1. Lu2HBr2 in R-3m, No. 166: r2SCAN+rVV10 net magnetic moment 0.14 μB/atom
2. titanium(II) chloride in Fm-3m, No. 225: WC net magnetic moment 0.67 μB/atom
3. NiMnSe2 in R3m: r2SCAN net magnetic moment 0.75 μB/atom
4. PtInSn in F-43m, No. 216: r2SCAN net magnetic moment 0.00 μB/atom